Calculated properties

crystal & space group & method & remark & M$_{tot}$ per f.u. [Bohr magnetons] \\
\hline
Sc$_5$Ta$_2$B$_{12}$ & Immm & r²SCAN & the magnetic order is undecided & 0.00 \\
LiLu$_3$Au$_2$In$_3$ & P$\bar{6}$2m & r²SCAN & - & 0.00 \\
LiCoNbO$_4$ & P4$_3$22 & DFT-LDA & another spin order may be lower & 3.00 \\
BaTiMnAs$_2$O & Pmmm & AM05+SOC & another spin order may be lower & 3.24 \\
Cs2AgGaF6 & P6_3mc, no. 186 & r2SCAN+rVV10 & - & 0.00 \\
Ta3Mn5B2 & P4/mbm & GGA-PBE & another spin order may be lower & 3.53 \\
SrCa$_2$GeI$_2$ & C2 & r2SCAN+rVV10 & - & 0.00 \\
TiRuBe$_2$ & Fm$\bar{3}$m & GGA-PBE & - & 0.00 \\
FeB$_2$O$_4$ & C2/c & r²SCAN & - & 0.00 \\
Tl2MnO2F & C2/m & PBE+U & - & 0.00 \\
Co$_2$Pd & I4/mcm & GGA-PBEsol & another spin order may be lower & 4.07 \\
Ir$_2$CoGe & I4/mcm & r²SCAN & - & 0.00 \\